Hf2ZrZn in P4mm was studied in r²SCAN, where its convex hull distance ΔE_hull equals 32 meV atom⁻¹, its cohesive energy equals 5.10 eV/atom, its DOS at the Fermi level equals 0.90 per eV per atom, its bare Sommerfeld coefficient equals 8.44 mJ/(mol K²), its density ρ equals 10.4 g/cm3 and its SOC-corrected formation energy equals -0.133 eV/atom.
Within r2SCAN+U, Sr2CrNbO6 in C2/m is found to have a heat capacity at 50 K and constant volume of 33 J/(mol K), a heat capacity at 100 K and constant volume of 87 J/(mol K), a heat capacity at 200 K and constant volume of 160 J/(mol K), a heat capacity at 298 K and constant volume of 196 J/(mol K), a heat capacity at 600 K and constant volume of 233 J/(mol K) and a heat capacity at 1000 K and constant volume of 243 J/(mol K).
Within r²SCAN, Cr4Fe in C2/m is found to have a convex hull distance ΔE_hull of 157 meV atom⁻¹, a cohesive energy of 3.57 eV/atom, a DOS at the Fermi level of 0.07 per eV per atom, a bare Sommerfeld coefficient of 0.80 mJ/(mol K²) and a density ρ of 7.04 g/cm3.
Within r²SCAN, LaMg2Pd in Cmcm is found to have a convex hull distance ΔE_hull of 0.0 meV atom⁻¹, a cohesive energy of 3.40 eV/atom, a DOS at the Fermi level of 0.52 per eV per atom, a bare Sommerfeld coefficient of 4.92 mJ/(mol K²) and a density ρ of 5.13 g/cm3.